| Compound | Space group | Functional | Remark | Result |
|---|---|---|---|---|
| Ru3O3F8 | C2/c | r2SCAN | - | conventional cell volume (56 atoms) 780.1 Å³ |
| CsYCdSe3 | #63 | r2SCAN | - | conventional cell volume (24 atoms) 770.2 Å³ |
| NaCa4Ag2Te6 | #164 | r2SCAN | - | conventional cell volume (13 atoms) 401.3 Å³ |
| SrInSn | P63mc | PBE | - | conventional cell volume (Z = 2) 198.5 Å³ |
| Ba2Sb | #139 | r2SCAN+SOC | - | conventional cell volume (Z = 4) 524.9 Å³ |
| CsCl-type TiAu | - | LDA | doubtful | conventional cell volume 32.53 Å³; number of atoms in the cell 2 |
| ScRuSb | #189 | r2SCAN | - | conventional cell volume (Z = 3) 169.3 Å³ |
| La2NiSnO6 | #123 | PET-OMat-S (machine-learned potential) | - | conventional cell volume (10 atoms) 130.7 Å³; volume per atom 13.07 Å³ |
| Cs2NaAlH6 | Fm-3m | r2SCAN+D3(BJ) | - | conventional cell volume (40 atoms) 618.4 Å³ |
| Zn2SeTe | I-42d | r2SCAN | - | conventional cell volume 408.4 Å³; number of formula units Z 4 |
| TaNbMn2Ni4 | #123 | r2SCAN | - | conventional cell volume 101.8 Å³; number of atoms in the cell 8; volume per atom 12.73 Å³ |
| Mg2CoNi3 | P63/mmc | PBE | - | conventional cell volume (Z = 2) 158.5 Å³ |
| Sr2PrInSe5 | Cmc21 | r2SCAN+rVV10 | - | conventional cell volume 1018 Å³; number of formula units Z 4 |
| Li2RhSi | F-43m | r2SCAN | - | conventional cell volume 195.0 Å³; number of formula units Z 4 |
| Mg2Sc6N | #225 | LDA | - | conventional cell volume (36 atoms) 711.4 Å³ |
| Fe2CoNi | #123 | LDA | - | conventional cell volume (4 atoms) 40.48 Å³ |
| SrLuCuS3 | #63 | LDA | - | conventional cell volume (24 atoms) 470.2 Å³; volume per atom 19.59 Å³ |
| LiCuTe2 | Pmm2 | r2SCAN+rVV10 | - | conventional cell volume (Z = 1) 93.64 Å³; volume per atom 23.41 Å³ |
| CuV2O6 | P21/c | HSE06 | - | conventional cell volume (18 atoms) 232.7 Å³ |
| LiTaO3 | Cmcm | PBEsol | - | conventional cell volume 283.3 Å³; number of atoms in the cell 20 |
| BiSb | F-43m | rSCAN | - | conventional cell volume 359.1 Å³; number of formula units Z 4 |
| VO(OH)2 | #44 | r2SCAN+U+rVV10 | - | conventional cell volume (24 atoms) 199.7 Å³ |
| HfTiSn | P-62m | MS-B86bl | - | conventional cell volume (9 atoms) 182.5 Å³ |
| ThTe5 | #129 | r2SCAN+rVV10 | - | conventional cell volume (Z = 2) 401.3 Å³ |
| Sn3As4 | #215 | LDA | - | conventional cell volume 182.9 Å³; number of formula units Z 1 |
| Ba8Ca | I4/mmm | PBEsol | - | conventional cell volume (18 atoms) 1017 Å³ |
| AcAg2BSe3S | P1 | PBEsol | - | conventional cell volume (8 atoms) 171.0 Å³; volume per atom 21.38 Å³ |
| YNiB2 | #38 | PBEsol | - | conventional cell volume (Z = 2) 106.4 Å³ |
| FeCoPt2 | #25 | PBEsol | - | conventional cell volume 105.3 Å³; number of formula units Z 2; volume per atom 13.16 Å³ |
| NaF2 | #12 | PBEsol | - | conventional cell volume (12 atoms) 153.6 Å³; volume per atom 12.80 Å³ |
| ferroelectric LiNbO3 | #161 | PBEsol | - | conventional cell volume (hexagonal axes) 315.2 Å³; number of formula units Z 6 |
| Rb2NaZrOF5 | #107 | sX-LDA | - | conventional cell volume (Z = 2) 305.3 Å³ |